Simulation summary

According to r²SCAN, CaNiAlSi2 (#119) has a reflectance (λ = 450 nm) of 44 %, a reflectance (λ = 550 nm) of 46 %, a reflectance (λ = 633 nm) of 45 % and a reflectance (λ = 650 nm) of 44 %.